CaNiSn in I41md, no. 109 / DFT (r2SCAN) / total magnetic moment: 0.00 μB per formula unit
Ca3Au3BiAs2 in P-62m / DFT (r2SCAN) / total magnetic moment: 0.00 μB per formula unit
GaMoF6 in R-3, no. 148 / r2SCAN+U (remark: the magnetic order is undecided) / total magnetic moment: 3.00 μB per formula unit
KTl4S2I in I4/mcm / r2SCAN+rVV10 / total magnetic moment: 0.00 μB per formula unit
Ba4SbCl5 in Immm, no. 71 / r2SCAN+rVV10 / total magnetic moment: 0.00 μB per formula unit
L10 IrMn in P4/mmm / mBEEF / total magnetic moment: 0.00 μB per formula unit
BaMn4Cl12 in Im-3, no. 204 / r2SCAN+U+rVV10 / total magnetic moment: 18.00 μB per formula unit
LuPt in Pnma, no. 62 / DFT (r2SCAN) / total magnetic moment: 0.00 μB per formula unit
LaNi4Si in Cmmm / DFT (r2SCAN) / total magnetic moment: 0.00 μB per formula unit
Mo2RhCo5 in Amm2, no. 38 / hybrid DFT (HSE06) (remark: other calculations of this phase find no net moment) / total magnetic moment: 7.42 μB per formula unit
OsPt3Si2 in P-4m2, no. 115 / DFT (r2SCAN) / total magnetic moment: 0.00 μB per formula unit
V2MnBiPo2 in P-3m1, no. 164 / r2SCAN+rVV10 / total magnetic moment: 4.13 μB per formula unit
Ca2BN2I in R-3m, no. 166 / DFT (r2SCAN) / total magnetic moment: 0.00 μB per formula unit
ThOF2 in P-3c1 / DFT (r2SCAN) / total magnetic moment: 0.00 μB per formula unit
HfZr2O in C2/c, no. 15 / DFT (r2SCAN) / total magnetic moment: 0.00 μB per formula unit
AuReO4 in Cmcm, no. 63 / DFT (r2SCAN) / total magnetic moment: 0.00 μB per formula unit
SrPt2As2 in P21/c / r2SCAN+rVV10 / total magnetic moment: 0.00 μB per formula unit
Co3Pt4Cu5 in P3m1, no. 156 / DFT (r2SCAN) (remark: another spin order may be lower) / total magnetic moment: 6.10 μB per formula unit
Nd5Ir2O12 in C2/m, no. 12 / DFT (r2SCAN) (remark: 4f moments left out) / total magnetic moment: 0.00 μB per formula unit
Cd4Te3Se in P-43m, no. 215 / r2SCAN+rVV10 / total magnetic moment: 0.00 μB per formula unit
BaSi(BO3)2 in R-3, no. 148 / hybrid DFT (HSE06) / total magnetic moment: 0.00 μB per formula unit
Mn6Co5Ga in Cmmm, no. 65 / DFT (r2SCAN) / total magnetic moment: 27.14 μB per formula unit
Cs3KHf2O6 in Pmc21, no. 26 / DFT (r2SCAN) / total magnetic moment: 0.00 μB per formula unit
HfV2O6 in C2/m, no. 12 / r2SCAN+U / total magnetic moment: 0.00 μB per formula unit
MgMn6Al3As3 in P-6m2, no. 187 / DFT-LDA (remark: another spin order may be lower) / total magnetic moment: 10.65 μB per formula unit
Li2USnSe4 in P2/m, no. 10 / DFT (r2SCAN) / total magnetic moment: 2.0 μB per formula unit
Cs3MnBr5 in P63/mcm / r2SCAN+rVV10 / total magnetic moment: 0.00 μB per formula unit
FeTa2TeS5 in Cm, no. 8 / hybrid DFT (HSE06) (remark: another spin order may be lower) / total magnetic moment: 2.23 μB per formula unit
CrMg6 in Fm-3m, no. 225 / DFT-LDA (remark: not the ground state) / total magnetic moment: 3.34 μB per formula unit
Zn3Al24O40 in Cm, no. 8 / hybrid DFT (HSE06) (remark: the magnetic order is undecided) / total magnetic moment: 2.00 μB per formula unit
schreibersite (Fe3P) / HSE06+D3 / total magnetic moment: 8.0 μB per formula unit
ScNiO3 in R3c, no. 161 / DFT (PBEsol) (remark: another spin order may be lower) / total magnetic moment: 0.96 μB per formula unit